formula, symmetry, theory, result
WFeP, Pnma, DFT (PBE), conventional cell volume 145.8 Å³; number of atoms in the cell 12
CaCuO2, Cmmm, MACE-MPA-0 (machine-learned potential), conventional cell volume (Z = 4) 193.2 Å³
Cs3CoI5, Fm-3m, DFT (PBE), conventional cell volume 4306 Å³; number of atoms in the cell 72; volume per atom 59.81 Å³
La6GeS5, C2/m, r2SCAN+rVV10, conventional cell volume (24 atoms) 629.0 Å³; volume per atom 26.21 Å³